Er4Pt9Al24 (P-1) by r2SCAN meta-GGA (remark: 4f levels left out) -> energy above hull 0.0 meV/atom, states at Fermi level 0.19 per eV per atom, unenhanced Sommerfeld coefficient 16.3 mJ/(mol K²), density 8.21 g/cm³, formation energy with spin-orbit coupling -0.970 eV/atom
Sr2NiRh4Sb3 (P-4m2) by r2SCAN meta-GGA -> energy above hull 22 meV/atom, cohesive energy 4.41 eV/atom, states at Fermi level 0.60 per eV per atom, unenhanced Sommerfeld coefficient 14.1 mJ/(mol K²), density 8.07 g/cm³, formation energy with spin-orbit coupling -0.639 eV/atom
Tl-2212 (Tl-2212) (Tl2Ba2CaCu2O8) by r2SCAN meta-GGA -> energy above hull 3 meV/atom, cohesive energy 4.43 eV/atom, states at Fermi level 0.09 per eV per atom, unenhanced Sommerfeld coefficient 3.3 mJ/(mol K²), density 7.33 g/cm³, formation energy with spin-orbit coupling -1.699 eV/atom [observed: density 7.46 g/cm³ (2212, theoretical density of ideal crystal)]
U2SbN2 (I4/mmm) by r2SCAN meta-GGA -> energy above hull 0.0 meV/atom, cohesive energy 6.10 eV/atom, states at Fermi level 0.47 per eV per atom, unenhanced Sommerfeld coefficient 5.50 mJ/(mol K²), density 11.04 g/cm³, formation energy with spin-orbit coupling -1.544 eV/atom [observed: density 11.116 g/cm³ ((Na0.25Bi0.75)2O2Cl type, X-ray density)]
V3MoCr4 (Pmmm) by r2SCAN meta-GGA -> energy above hull 84 meV/atom, cohesive energy 4.16 eV/atom, states at Fermi level 0.75 per eV per atom, unenhanced Sommerfeld coefficient 14.16 mJ/(mol K²), density 7.30 g/cm³
Ni2RhCu (Pmmm) by r2SCAN meta-GGA -> energy above hull 49 meV/atom, cohesive energy 4.61 eV/atom, states at Fermi level 0.99 per eV per atom, unenhanced Sommerfeld coefficient 9.32 mJ/(mol K²), density 10.05 g/cm³
TlNiRu2O8 (C2/m) by r2SCAN+U -> energy above hull 115 meV/atom, states at Fermi level 0.29 per eV per atom, unenhanced Sommerfeld coefficient 8.3 mJ/(mol K²), density 5.30 g/cm³, formation energy with spin-orbit coupling -0.962 eV/atom
SrCa2Al4 (Immm) by r2SCAN meta-GGA -> energy above hull 63 meV/atom, cohesive energy 3.16 eV/atom, states at Fermi level 0.49 per eV per atom, unenhanced Sommerfeld coefficient 8.12 mJ/(mol K²), density 2.40 g/cm³